DFT-r2SCAN gives BaSr2MoSe6 [P1] a conventional cell volume of 2108 Å³ and a number of formula units Z of 7.
MACE-MPA-0 (machine-learned potential) predicts that Bi-I has a unit cell volume (hexagonal axes, 6 atoms) of 221.8 Å³.
DFT-HSE06 predicts that SrTaO3 [I4/mcm] has a unit cell volume of 260.6 Å³ and a number of atoms in the cell of 20.
r2SCAN+rVV10 gives 2H-WSe2 [P63/mmc] a volume of the conventional unit cell (6 atoms) of 124.0 Å³.
DFT-PBE predicts that Cr6SiS [Pm-3] has a cell volume V (Z = 1) of 90.08 Å³.
DFT-r2SCAN gives WRe2Pt2C2 [P63/mmc] a unit-cell volume (Z = 2) of 172.6 Å³ and a volume per atom of 12.33 Å³.
DFT-HSE06 gives BaS [F-43m] a cell volume V of 345.5 Å³, a number of atoms in the cell of 8 and a volume per atom of 43.18 Å³.
DFT (LDA) predicts that In2AlAs3 [P3m1] has a volume of the conventional unit cell (Z = 2) of 309.0 Å³.
DFT-r2SCAN predicts that AuBiOSe [Cmme] has a unit cell volume (16 atoms) of 314.1 Å³ and a volume per atom of 19.63 Å³.
DFT-r2SCAN predicts that Ta4VW [Pmma] has a unit cell volume of 203.1 Å³, a number of atoms in the cell of 12 and a volume per atom of 16.93 Å³.
DFT-r2SCAN predicts that TiNbMoP3 [R3] has a conventional cell volume (hexagonal axes, Z = 3) of 273.9 Å³.
DFT (LDA) predicts that CsKPdGe2 [P-6m2] has a cell volume V (5 atoms) of 193.0 Å³.
rev-vdW-DF2 predicts that ordered MoS0.5Se1.5 [P-1] has a unit-cell volume of 244.9 Å³ and a number of atoms in the cell of 12.
DFT-r2SCAN gives HfGa2 [I41/amd] a unit cell volume (Z = 8) of 411.4 Å³.
DFT-r2SCAN gives V2MoCr [P4/mmm] a volume of the conventional unit cell of 52.95 Å³ and a number of atoms in the cell of 4.
SevenNet-l3i5 (machine-learned potential) predicts that In2F3 [C2/m] has a unit-cell volume of 392.5 Å³ and a number of formula units Z of 4.
rigid-ion Morse (force field) predicts that Ba3Sr3TiO8 [C2/m] has a unit cell volume (Z = 2) of 567.2 Å³.
DFT-PBE predicts that GeTiCSn [Pmm2] has a unit-cell volume of 79.78 Å³ and a number of atoms in the cell of 4.
r2SCAN+rVV10 gives Li2GeTcO5 [P4/nmm] a conventional cell volume of 189.0 Å³ and a number of atoms in the cell of 18.
DFT-PBEsol predicts that Pd2AuCu2 [Cmcm] has a unit cell volume (20 atoms) of 275.3 Å³.
PET-OMAD-S (machine-learned potential) gives Cu4HfS4 [I-42m] a unit cell volume of 317.4 Å³ and a number of formula units Z of 2.
PET-OMat-S (machine-learned potential) gives Ti4In3 [P63/m] a volume of the conventional unit cell of 271.0 Å³ and a number of atoms in the cell of 14.
DFT-PBEsol predicts that Ba2LaRuO6 [C2/m] has a unit cell volume (20 atoms) of 308.1 Å³.
r2SCAN0 predicts that HeCs2SiF6 [P-3m1] has a volume of the unit cell of 216.7 Å³, a number of atoms in the cell of 10 and a volume per atom of 21.67 Å³.